Computed values

crystal; symmetry; functional; wavelength (dip in reflectance) [nm]; reflectance (dip in reflectance) [%]
MgPdAgAl; No. 216; r2SCAN; 510; 21
ScNi3Al2; P6/mmm; r2SCAN; 410; 39
CaMg4Pd15; No. 123; r2SCAN; 620; 55
Dy3PbC; No. 221; r2SCAN; 430; 37
HfNiAuAl; No. 164; r2SCAN; 520; 43
NdGa2Al2; I4/mmm; r2SCAN; 390; 56
La4NTeSe2; No. 63; r2SCAN+rVV10; 540; 17
CaZn10In; Pmmm; r2SCAN; 530; 72
Ti4CuSnC2; P-6m2; r2SCAN; 480; 43
La4Bi4O3S8F; No. 121; r2SCAN+rVV10; 490; 33
Hf2CoIr; No. 123; r2SCAN; 460; 41
Ca2AgSb; No. 123; r2SCAN+rVV10; 530; 39
Y4Bi2N; No. 139; r2SCAN+rVV10; 600; 24
Ir2HfAl; No. 123; r2SCAN; 480; 40
Co2Zr3B2N3; No. 139; r2SCAN; 600; 40
Sr2RhPdAl4; Amm2; r2SCAN; 400; 37
HfZrPd4In2; P-6m2; r2SCAN; 710; 26
Mg5Pd4In4; I4/m; r2SCAN; 560; 62
Sr2PdAu4Ge3; P-4m2; r2SCAN; 720; 49
BaMgPtAl; R3m; r2SCAN; 430; 23
Y2AuAl6Ge4; No. 166; r2SCAN; 410; 46
V6RuGe; No. 200; r2SCAN; 400; 55
TiNbNi2Si4; No. 99; r2SCAN; 400; 45
Zr2CuSb3; No. 115; r2SCAN; 560; 42
Y3Hf3CoTe2; No. 189; r2SCAN; 470; 39
Sr5Al5Bi; P-6m2; r2SCAN; 550; 46
Ca4Mg3Ag; No. 123; r2SCAN; 540; 52
Ag3Se2; No. 12; r2SCAN; 740; 25
Y2Pd2Sn; C2/c; r2SCAN; 400; 35
SrScPt2Cu; No. 119; r2SCAN; 470; 40
ScPd6Tl; No. 123; r2SCAN; 500; 56
TiIrCuZn; I-4m2; r2SCAN; 460; 51